delafossite copper aluminum oxide in R-3m by DFT (PBEsol) -> conventional cell volume (hexagonal axes) 119.1 Å³, number of atoms in the cell 12, volume per atom 9.926 Å³
monoclinic GaAlSb2 in Cm by PET-OMAD-S (machine-learned potential) -> conventional cell volume (24 atoms) 691.8 Å³, volume per atom 28.83 Å³
Ti5Cu2Ga5 in C2/m by DFT (r2SCAN) -> conventional cell volume (24 atoms) 364.8 Å³
monoclinic Hg2ZnO3 in Cc by r²SCAN+rVV10 -> conventional cell volume (Z = 4) 355.0 Å³, volume per atom 14.79 Å³
θ-TaN in P-6m2 by DFT-LDA -> conventional cell volume (2 atoms) 20.79 Å³
tetragonal Au4Zn5 in I4/mmm by PET-OMat-S (machine-learned potential) -> conventional cell volume 291.6 Å³, number of formula units Z 2, volume per atom 16.20 Å³
orthorhombic HfFeIr2CoNiGa2 in I212121 by DFT (PBEsol) -> conventional cell volume 428.0 Å³, number of atoms in the cell 32
trigonal SrAlGaGe2O8 in P3 by DFT (r2SCAN) -> conventional cell volume 193.6 Å³, number of atoms in the cell 13
hexagonal InGa2As3 in P63mc by DFT-LDA -> conventional cell volume (Z = 2) 287.1 Å³
orthorhombic Ag2BiHg2Al4SbTe6 in Pmm2 by DFT (r2SCAN) -> conventional cell volume 509.4 Å³, number of formula units Z 1
orthorhombic PtGe2 (platinum digermanide) in Pnnm by DFT (r2SCAN) -> conventional cell volume 106.3 Å³, number of formula units Z 2
monoclinic Ti3S4F in C2/m by r²SCAN+rVV10 -> conventional cell volume (Z = 2) 267.4 Å³
orthorhombic Fr2Ni3S4 in Fmmm by DFT (PBEsol) -> conventional cell volume 884.4 Å³, number of atoms in the cell 36, volume per atom 24.57 Å³
monoclinic Ni4Zn3Ga2 in C2/m by DFT (r2SCAN) -> conventional cell volume (Z = 2) 216.0 Å³, volume per atom 12.00 Å³
tetragonal Fr2KMnF6 in I4/mmm by r²SCAN+U -> conventional cell volume 382.2 Å³, number of atoms in the cell 20
orthorhombic SnWO5 in Pmn21 by PET-OMAD-S (machine-learned potential) -> conventional cell volume 196.7 Å³, number of formula units Z 2
tetragonal Ba2ScO4 in I4/mmm by MACE-MPA-0 (machine-learned potential) -> conventional cell volume 238.5 Å³, number of atoms in the cell 14, volume per atom 17.04 Å³
ZrSi2 in Cmcm by DFT (r2SCAN) -> conventional cell volume 201.0 Å³, number of atoms in the cell 12
Co3NiCu2In2 in Fmmm by r²SCAN+rVV10 (remark: doubtful: it relaxed to a cell whose proportions differ from the given one's by over 8%) -> conventional cell volume (Z = 4) 423.1 Å³
cubic TiPtSi in F-43m by DFT (r2SCAN) -> conventional cell volume (12 atoms) 202.0 Å³
tetragonal CaBiS2F in P4/nmm by PET-OMat-S+D3(BJ) (machine-learned potential) -> conventional cell volume 211.8 Å³, number of formula units Z 2
monoclinic Cs2GeO2S in C2/m by r²SCAN+rVV10 -> conventional cell volume (Z = 4) 639.6 Å³
cubic Ba4Sb6O19 in Pn-3 by DFT (r2SCAN) -> conventional cell volume 892.6 Å³, number of formula units Z 2
monoclinic Ge2HfZrO6 in Pm by MS1 -> conventional cell volume 142.8 Å³, number of formula units Z 1
monoclinic HfTi2Zr3N4 in Cm by PW91 -> conventional cell volume 271.1 Å³, number of atoms in the cell 20
hexagonal Cs2Mg2(SO4)3 in P63 by DFT (r2SCAN) -> conventional cell volume 544.9 Å³, number of formula units Z 2
hexagonal KCuTe in P-6m2 by hybrid DFT (HSE06) -> conventional cell volume 88.50 Å³, number of formula units Z 1
double perovskite Ba2NiMoO6 by DFT (r2SCAN) (remark: not the ground state) -> conventional cell volume 521.8 Å³, number of formula units Z 4, volume per atom 13.05 Å³
tetragonal YNbO4 (yttrium niobate) in P-4m2 by DFT (PBEsol) -> conventional cell volume (Z = 1) 67.57 Å³
hexagonal PdNiSi in P-62m by DFT (PBEsol) -> conventional cell volume 110.8 Å³, number of atoms in the cell 9, volume per atom 12.31 Å³
orthorhombic SrZr5N7 in Cmcm by DFT (r2SCAN) -> conventional cell volume (Z = 4) 688.5 Å³, volume per atom 13.24 Å³
FeNiCu in P4/nmm by DFT (r2SCAN) -> conventional cell volume 67.56 Å³, number of formula units Z 2